KPuIrO6 [Imma] was studied in r²SCAN+U, where its m(Pu) equals 2.32 Bohr magnetons and its m(Ir) equals -0.57 Bohr magnetons.